Computed values

melt-quenched amorphous Ta2O5, Br_i, mean across sites / HSE06 hybrid DFT (remark: this method failed its lab check; a learned potential made the glass) / ε(+/0) − Ev 2.80 eV / Ec − ε(+/0) 2.08 eV / ε(0/−) − Ev 1.98 eV / Ec − ε(0/−) 2.90 eV / ε(+/−) − Ev 2.39 eV / Ec − ε(+/−) 2.49 eV
ordered MgGe0.5Si0.5N2 in Pmn21, H_i / r2SCAN with HSE06 band edges / ε(+/−) − Ev 2.78 eV / Ec − ε(+/−) 1.19 eV
melt-quenched amorphous In2O3, Mn_In, mean across sites / HSE06 hybrid DFT (remark: this method failed its lab check; a learned potential made the glass; often metastable) / ε(0/−) − Ev 2.71 eV / Ec − ε(0/−) -0.59 eV
Pb3GeO5 in P21, vanadium-on-germanium substitution / HSE06 hybrid DFT (remark: further charges may be stable) / ε(+/0) − Ev 2.47 eV / Ec − ε(+/0) 0.83 eV / ε(0/−) − Ev 2.95 eV / Ec − ε(0/−) 0.36 eV
InHgAsSe in R3m, H_i / r2SCAN+rVV10 with HSE06 band edges / ε(+/0) − Ev 0.20 eV / Ec − ε(+/0) 0.00 eV
alpha-GeSe in Pnma, Al on Ge's site / DD-RSH-CAM / ε(+/0) − Ev 0.59 eV / Ec − ε(+/0) 0.75 eV
sperrylite (PtAs2), Sn_As / r2SCAN with HSE06 band edges / ε(0/−) − Ev 0.00 eV / Ec − ε(0/−) 0.60 eV
ordered ZnSe0.25S0.75 in R3m, Al_Zn, 3a position with (x, y, z) = (0, 0, 0) / HSE06 hybrid DFT / ε(+/0) − Ev 2.69 eV / Ec − ε(+/0) 0.03 eV